Calculated properties

## spodiosite-type Ca₂ClO₄P
r²SCAN results
conventional cell volume: 464.6 Å³
number of atoms in the cell: 32

## Hf₂Ru (P4/mmm, tetragonal)
PET-MAD-S 1.6 (machine-learned potential) results
unit-cell volume (6 atoms): 112.2 Å³

## CdMnNi₂ (Fm-3m, cubic)
r²SCAN results
unit cell volume (16 atoms): 216.5 Å³
volume per atom: 13.53 Å³

## In₂La₂S₅Se (Cm, monoclinic)
HSE06+D3 results
cell volume: 562.6 Å³
number of formula units Z: 2